r2SCAN gives Rh3Ir5 [P4/mmm] a net moment of 0.00 μB/formula unit.
r2SCAN gives Ta3CoAl2N [Fd-3m] a total magnetic moment of 0.00 μB/formula unit.
r2SCAN+rVV10 predicts that Co2MnSn [Fm-3m] has a magnetic moment per formula unit of 5.17 μB.
r2SCAN+U gives K2HgNiF6 [Fm-3m] a total spin moment of 0.00 μB per formula unit.